Simulation summary

[PBE+D3(BJ)] AlB3N4 (space group #215): unit cell volume = 55.66 Å³, number of atoms in the cell = 8
[r²SCAN+U] NaLi3Ni4F12 (space group Im-3): unit cell volume = 420.0 Å³, number of atoms in the cell = 40, volume per atom = 10.50 Å³
[PBE] TmMnSi3 (space group #65): volume of the unit cell = 334.2 Å³, number of formula units Z = 4, volume per atom = 16.71 Å³
[PBEsol] CsW2O6 (space group #227): cell volume V (72 atoms) = 1101 Å³, volume per atom = 15.29 Å³
[r²SCAN+rVV10] Ta2WSnTe8 (space group P3m1): unit-cell volume (12 atoms) = 336.7 Å³
[r2SCAN] CsInF4 (space group #63): unit cell volume (Z = 4) = 485.3 Å³
[optPBE-vdW] BaAu2Te2 (space group #164): unit cell volume (Z = 1) = 163.6 Å³
[r2SCAN] PON (space group #17): volume of the unit cell (12 atoms) = 151.4 Å³, volume per atom = 12.62 Å³
[PBEsol] In2NP (space group #8): volume of the conventional unit cell (16 atoms) = 319.6 Å³
[r2SCAN] SrLa7Cr4Ru4O24 (space group #6): unit-cell volume (40 atoms) = 483.6 Å³, volume per atom = 12.09 Å³
[optB88-vdW] Ta3TiRh2 (space group #99): unit cell volume = 99.24 Å³, number of formula units Z = 1, volume per atom = 16.54 Å³
[PET-OMAD-S (machine-learned potential)] scheelite-type PbWO4: unit cell volume (24 atoms) = 356.3 Å³
[HSE06+D3] 1T-HfS2 (space group P-3m1): volume of the conventional unit cell = 63.72 Å³, number of formula units Z = 1
[r2SCAN] Mg4Cu (space group #127): conventional cell volume = 407.0 Å³, number of atoms in the cell = 20, volume per atom = 20.35 Å³
[r2SCAN] KHgCl3 (space group #221): unit cell volume = 146.8 Å³, number of atoms in the cell = 5
[r2SCAN] Na2ZnSiSe4 (space group #121): volume of the conventional unit cell = 416.0 Å³, number of formula units Z = 2